Zn3Al2SeS5 (space group No. 146) was studied in r2SCAN+rVV10, where its unit cell volume (hexagonal axes) equals 690.0 Å³ and its number of formula units Z equals 3.
RuO4 (space group No. 15) was studied in PET-OMat-S+D3(BJ) (machine-learned potential), where its volume of the unit cell equals 313.1 Å³ and its number of formula units Z equals 4.
Within r²SCAN, Pb2ZrSnO6 (space group No. 99) is found to have a cell volume (10 atoms) of 142.0 Å³.
Within GGA-PBE, GeS2-II (remark: doubtful: it relaxed to a cell whose proportions differ from the given one's by over 8%) is found to have a volume of the conventional unit cell (Z = 4) of 306.1 Å³ and a volume per atom of 25.51 Å³.
Cu2O3 (space group Fdd2) was studied in LDA, where its unit cell volume (Z = 8) equals 370.6 Å³.
Li3Pb (space group No. 225) was studied in GGA-PBE, where its conventional cell volume equals 300.5 Å³ and its number of formula units Z equals 4.
Within r²SCAN, NpTa3O10 (space group Fddd) is found to have a unit cell volume of 1521 Å³ and a number of atoms in the cell of 112.
Within HSE, Ga2Ge (space group No. 12) (remark: doubtful: the cells may differ in a second way, such as a distortion that only some of them made, so their differences needn't come from the stated change) is found to have a volume of the conventional unit cell of 112.2 Å³ and a number of atoms in the cell of 6.